DFT results

crystal & symmetry & case & method & remark & metastable trap level Et − Ev (+4/+5) [eV] \\
\hline
beta-Ga2O3 & C2/m & C on O's site next to Fe on Ga's site & DFT-r2SCAN & the host may rearrange around C_O–Fe_Ga(+5); C_O–Fe_Ga(+5) may not be converged & 1.26 \\